Computed values

Formula  Symmetry  Method  Remark  Result
tetragonal potassium indium telluride KInTe₂  I4/mcm  r2SCAN+rVV10  -  unit cell volume 542.4 Å³; number of formula units Z 4
LaSn3Si3  P-1  DFT (r2SCAN)  -  unit cell volume 1708 Å³; number of formula units Z 10
Li2SnSe3  Cc  DFT (PBE)  -  unit cell volume (24 atoms) 633.4 Å³
Ba2NiZn3Si2  P3m1  MACE-MPA-0 (machine-learned potential)  -  unit cell volume 186.0 Å³; number of formula units Z 1
Tl2Cu2HfSe4  C2/m  SevenNet-0 (machine-learned potential)  -  unit cell volume (Z = 2) 431.3 Å³
monoclinic lanthanum scandium indium nitride LaSc₃InN₅  C2/m  DFT (r2SCAN)  -  unit cell volume (80 atoms) 1034 Å³; volume per atom 12.92 Å³
Hf2GaC  R-3m  r2SCAN+SOC  -  unit cell volume (hexagonal axes) 193.0 Å³; number of formula units Z 3
rhombohedral aluminum lead bromide Al₂PbBr₆  R3  rev-vdW-DF2  -  unit cell volume (hexagonal axes) 898.4 Å³; number of formula units Z 3
orthorhombic SnPbGe₄Si₁₀  Amm2  DFT (PBEsol)  -  unit cell volume 717.0 Å³; number of atoms in the cell 32
tetragonal BeMgGe₂As₄  I4̄2m  DFT (r2SCAN)  -  unit cell volume 353.0 Å³; number of formula units Z 2
hexagonal lithium chloride (LiCl)  P6₃/mmc  DFT (PBEsol)  -  unit cell volume (4 atoms) 76.93 Å³; volume per atom 19.23 Å³
Al4NAs3  Amm2  GFN1-xTB (tight binding)  doubtful: it relaxed to a cell whose proportions differ from the given one's by over 8%  unit cell volume (Z = 2) 292.0 Å³; volume per atom 18.25 Å³
tetragonal CuBO₂  I4̄2d  DFT (r2SCAN)  -  unit cell volume (16 atoms) 128.3 Å³
rhombohedral lutetium indium gallium nitride Lu₂In₂GaN₅  R3̄m  optB88-vdW  -  unit cell volume (hexagonal axes) 379.7 Å³; number of atoms in the cell 30
Na2Al2S3Te  C2  DFT (r2SCAN)  -  unit cell volume (16 atoms) 398.9 Å³; volume per atom 24.93 Å³
AgGaSe2  P-4m2  optPBE-vdW  -  unit cell volume 104.4 Å³; number of formula units Z 1
monoclinic Ti₂WCo₃AlGe₂  Pm  DFT (r2SCAN)  doubtful  unit cell volume 121.4 Å³; number of formula units Z 1
Ba2Ni7F18  P-1  PBE+U  -  unit cell volume 344.0 Å³; number of atoms in the cell 27; volume per atom 12.74 Å³
orthorhombic CaPtGa₂ intermetallic  Cmcm  DFT (r2SCAN)  -  unit cell volume 305.6 Å³; number of atoms in the cell 16
monoclinic lanthanum sulfide (La₂S₃)  C2/m  hybrid DFT (HSE06)  -  unit cell volume (20 atoms) 632.1 Å³
orthorhombic indium gallium telluride InGaTe₂  I222  DFT (PBE)  -  unit cell volume 499.3 Å³; number of formula units Z 4
MnIr2Ga4  R-3m  DFT (r2SCAN)  -  unit cell volume (hexagonal axes) 317.9 Å³; number of formula units Z 3
Si3As2Se3  Cmc21  r2SCAN+rVV10  -  unit cell volume (32 atoms) 752.0 Å³
orthorhombic Fe₅Al₆ intermetallic  Immm  MEAM (force field)  -  unit cell volume (22 atoms) 295.0 Å³
SrTiO3  P4/mbm  SevenNet-l3i5 (machine-learned potential)  -  unit cell volume (Z = 2) 122.7 Å³
rhombohedral BaRa₂Sc₃Si₃H₃  R3  DFT (PBEsol)  doubtful: it relaxed to a cell whose proportions differ from the given one's by over 8%  unit cell volume (hexagonal axes) 841.1 Å³; number of formula units Z 3
β-lead(II) oxide  Pbcm  rVV10  -  unit cell volume 159.8 Å³; number of formula units Z 4
ScCrW4  Cm  DFT (r2SCAN)  -  unit cell volume (Z = 2) 189.7 Å³; volume per atom 15.80 Å³
rhombohedral magnesium hafnate (MgHfO₃)  R3c  r2SCAN+rVV10  -  unit cell volume (hexagonal axes) 338.1 Å³; number of atoms in the cell 30
tetragonal HfZrN₂O  I4mm  DFT (r2SCAN)  -  unit cell volume 175.4 Å³; number of formula units Z 2
CuAu-ordered Ga2AsP  P-4m2  GFN1-xTB (tight binding)  -  unit cell volume 92.80 Å³; number of atoms in the cell 4
Al2Ge2TeSe  P2/m  r2SCAN+rVV10  -  unit cell volume 315.0 Å³; number of formula units Z 2